Calculated properties

## MgZnCdSe3 (P1)
SOGGA results
unit-cell volume: 303.2 Å³
number of formula units Z: 2

## rhombohedral InGa4P3Sb2 (#160)
HSE06 hybrid DFT results
unit cell volume (hexagonal axes): 742.8 Å³
number of formula units Z: 3
volume per atom: 24.76 Å³

## monoclinic silver zinc silicide Ag2ZnSi2 (#12)
HSE06 hybrid DFT results
cell volume: 181.2 Å³
number of atoms in the cell: 10
volume per atom: 18.12 Å³

## rhombohedral ordered In0.5Ga1.5O3 (#146)
GGA-PBEsol results
unit-cell volume (hexagonal axes, 30 atoms): 312.0 Å³

## tetragonal hafnium zirconium oxide HfZr3O8 (#115)
GGA-PBEsol results
unit cell volume: 132.2 Å³
number of formula units Z: 1
volume per atom: 11.02 Å³

## TiV3Ru4 (P4/mmm)
MACE-MPA-0 (machine-learned potential) results
unit-cell volume: 110.7 Å³
number of formula units Z: 1
volume per atom: 13.84 Å³

## trigonal ScInBN3 (#156)
DFT-LDA results
unit cell volume (6 atoms): 57.34 Å³
volume per atom: 9.557 Å³

## tetragonal SnSi3C2Ge2 (#115)
GGA-PBEsol results
volume of the unit cell: 129.0 Å³
number of formula units Z: 1
volume per atom: 16.13 Å³

## monoclinic Ba6Hf4ReTcO18 (#10)
r2SCAN meta-GGA results
unit-cell volume: 423.0 Å³
number of formula units Z: 1

## triclinic barium hafnium tin telluride BaHfSnTe5 (#1)
r2SCAN meta-GGA results
conventional cell volume: 2655 Å³
number of atoms in the cell: 72

## monoclinic calcium manganese aluminum oxide CaMnAlO4 (#7)
r²SCAN+U results
volume of the conventional unit cell: 281.7 Å³
number of formula units Z: 4

## triclinic potassium aluminum zirconium bromide K3AlZrBr10 (#1)
r2SCAN meta-GGA results
unit-cell volume (Z = 2): 1114 Å³

## orthorhombic HfTiNbGa intermetallic (#35)
PET-OMAD-S (machine-learned potential) results
volume of the conventional unit cell (8 atoms): 139.2 Å³

## Cd5S4Te (I-4m2)
GGA-PBEsol results
cell volume: 528.2 Å³
number of atoms in the cell: 20

## monoclinic hafnium titanium tantalum silicide HfTiTa2Si8 (#3)
rev-vdW-DF2 results
unit-cell volume: 178.6 Å³
number of atoms in the cell: 12

## tetragonal molybdenum aluminum carbide MoAlC (#129)
GGA-PBEsol results
cell volume (Z = 2): 74.90 Å³

## cubic ordered Mg0.5Cd0.5Ag (#225)
PBEsol+D3(BJ) results
cell volume (16 atoms): 271.0 Å³

## monoclinic thallium silver ruthenium bromide TlAg2RuBr8 (#10)
r²SCAN+rVV10 results
unit cell volume: 330.7 Å³
number of atoms in the cell: 12

## monoclinic mercury cadmium chloride HgCd5Cl12 (#12)
r²SCAN+rVV10 results
unit cell volume: 891.7 Å³
number of atoms in the cell: 36
volume per atom: 24.77 Å³

## monoclinic Cs2GeSe3 (#12)
MACE-MPA-0+D3(BJ) (machine-learned potential) results
cell volume (Z = 4): 900.3 Å³

## tetragonal Th2Ag intermetallic (#140)
PET-OMat-S (machine-learned potential) results
unit cell volume: 339.2 Å³
number of formula units Z: 4
volume per atom: 28.27 Å³

## tetragonal ZnAl2SiO6 (#123)
r2SCAN meta-GGA results
volume of the unit cell: 95.36 Å³
number of atoms in the cell: 10

## orthorhombic copper mercury ruthenium selenide Cu2HgRuSe4 (#29)
r²SCAN+rVV10 results
unit cell volume (Z = 8): 1222 Å³
volume per atom: 19.09 Å³

## orthorhombic BiTeCl (bismuth telluride chloride) (#38)
r²SCAN+D4 results
volume of the conventional unit cell: 231.5 Å³
number of formula units Z: 2

## Ag2SnSTe2 (P3m1)
r2SCAN meta-GGA results
volume of the unit cell (Z = 1): 146.1 Å³

## tetragonal potassium gallium selenide KGaSe2 (#122)
HSE06 hybrid DFT results
unit-cell volume (16 atoms): 468.9 Å³

## hexagonal TiCrBi intermetallic (#189)
GGA-PBE results
remark: doubtful
unit cell volume: 176.8 Å³
number of atoms in the cell: 9

## monoclinic V4Mo5 intermetallic (#12)
r2SCAN meta-GGA results
unit cell volume (Z = 2): 260.8 Å³

## NiCu3Al4 (Cmmm)
MACE-MPA-0 (machine-learned potential) results
remark: doubtful: it relaxed to a cell whose proportions differ from the given one's by over 8%
volume of the conventional unit cell (Z = 2): 205.9 Å³

## tetragonal ordered Rb2S0.5Se0.5 (#123)
PBEsol+D3(BJ) results
volume of the unit cell (6 atoms): 224.9 Å³
volume per atom: 37.48 Å³

## tetragonal yttrium germanide YGe2 (#139)
DFT-LDA results
cell volume V: 120.2 Å³
number of formula units Z: 2

## tetragonal LaCo2Ag intermetallic (#123)
MACE-MPA-0 (machine-learned potential) results
volume of the conventional unit cell: 68.69 Å³
number of atoms in the cell: 4